crystal & space group & functional & remark & maximum site-projected spin moment [μ_B] \\
\hline
MgVF6 & C2/m & HISS & - & 0.833 \\
Hf6Nb2VIn3 & Cmmm & HSE06 hybrid DFT & doubtful & 2.528 \\